With PBEsol, we obtain for AgZnInTe3 in Cm, monoclinic a conventional cell volume (12 atoms) of 372.4 Å³ and a volume per atom of 31.04 Å³.
Calculations on hexagonal Ge2Bi2Te5 in P-3m1, trigonal with r2SCAN+rVV10 yield a conventional cell volume (Z = 1) of 280.6 Å³.
With PBE, we obtain for BiSbTe3 in Immm a conventional cell volume (20 atoms) of 668.3 Å³.
With r2SCAN, we obtain for ZrIrAl in Pnma, orthorhombic a conventional cell volume of 208.0 Å³ and a number of formula units Z of 4.